{"formula": "trigonal Au₄ZnIn₂Sn₃", "sg": "P3m1", "xc": "r2SCAN", "EFG tensor eigenvalue V_zz for Zn [×10²¹ V/m²]": -1.38, "asymmetry parameter η of the Zn EFG tensor": 0.00, "magnitude of e²qQ/h at the Zn site [MHz]": 4.08, "highest Zn NQR frequency [MHz]": 1.22}
{"formula": "orthorhombic InAlPAs", "sg": "Pmm2", "xc": "TPSS", "volume per atom [A^3/atom]": 25}
{"formula": "orthorhombic RbAlH₂", "sg": "Pnma", "xc": "HSE06", "calculated smallest direct band-gap energy E_g,dir [eV]": 1.81, "calculated band gap with SOC [eV]": 1.81}
{"formula": "tetragonal Au₂ZnSnTe₄", "sg": "I-42m", "xc": "PBEsol", "softest optical mode frequency at q = 0 (negative if unstable) [cm^-1]": 25.39}
{"formula": "Fe7Ge", "sg": "I4/mmm", "xc": "TPSS", "magnetization M [μ_B/atom]": 2.0}
{"formula": "monoclinic Zr₂Pd₂SnGe", "sg": "Pm", "xc": "r2SCAN", "electron occupation of the 4d subshell per zirconium atom": 2.9, "VBM-referenced center of mass of the occupied Zr 4d partial DOS [eV]": -2.14, "electron occupation of the 4d subshell per palladium atom": 9.1, "VBM-referenced center of mass of the occupied Pd 4d partial DOS [eV]": -3.98, "electron occupation of the 5s subshell per tin atom": 1.4, "VBM-referenced center of mass of the occupied Sn 5s partial DOS [eV]": -7.61}
{"formula": "GeSi7C8", "sg": "F-43m", "case": "(110) surface", "xc": "r²SCAN+rVV10", "surface ionization potential (semilocal DFT) [eV]": 6.20, "depth of the conduction band minimum below the vacuum level in semilocal DFT [eV]": 4.46}
{"formula": "CrV3O8", "sg": "C2", "xc": "r²SCAN+U", "bulk modulus B_0 [GPa]": 136}